First-principles data

Crystal; Space group; System; Theory; Remark; Result
a-InGeSnOx (In:Ge:Sn = 70:25:5); -; -; r2SCAN+rVV10; a learned potential made the glass; "volumetric mass density 6.283 g/cm^3; elastic modulus (E) 101.564 GPa; mean coordination of the cations 5.386; average nearest-neighbor bond length 2.077 Å; formation energy -1.784 eV/atom"
hexagonal Y3Ga5Si; P-62m; -; r2SCAN meta-GGA; -; "ρ_calc 5.82 g/cm^3; signed distance to the hull of all other phases (positive above) -6 meV atom⁻¹; cohesive energy of the solid 4.24 eV/atom; electronic density of states at the Fermi level N(E_F) 0.32 per eV per atom"
cubic SrLa3Te4; Pm-3m; -; DFT (PBEsol); -; "ρ_calc 6.36 g/cm^3; signed distance to the hull of all other phases (positive above) 20 meV atom⁻¹; electronic density of states at the Fermi level N(E_F) 0.54 per eV per atom"
double perovskite strontium aluminum tantalate; -; under biaxial strain of +1% in the (110) plane; r2SCAN meta-GGA; -; "ρ_calc 6.627 g/cm^3; mean nearest-neighbour distance 2.093 Å; minimum first-shell distance around Al 1.917 Å; maximum distance from Al to its first-shell neighbors 1.940 Å; relative change in the (110) interplanar spacing -0.580 %"
amorphous Ni54Pt28Al18; -; -; r2SCAN meta-GGA; "a learned potential made the glass; some cells are partly ordered"; density d 12.0 g/cm^3
trigonal Mn2PtNi9; P-3m1; -; r2SCAN meta-GGA; -; "ρ_calc 10.05 g/cm^3; mean nearest-neighbour distance 2.513 Å; unit-cell parameter a 5.061 Å; c 6.206 Å; average distance between Mn and its 12 nearest neighbours 2.529 Å; average distance between Pt and its 12 nearest neighbours 2.537 Å"
Er2UPt9; P4/mmm; -; r2SCAN meta-GGA; -; "ρ_calc 18.81 g/cm^3; signed distance to the hull of all other phases (positive above) -1 meV atom⁻¹; electronic density of states at the Fermi level N(E_F) 0.58 per eV per atom"
trigonal KCo26Ni; P-3; -; r2SCAN meta-GGA; -; "ρ_calc 7.60 g/cm^3; cohesive energy of the solid 4.53 eV/atom; electronic density of states at the Fermi level N(E_F) 0.74 per eV per atom"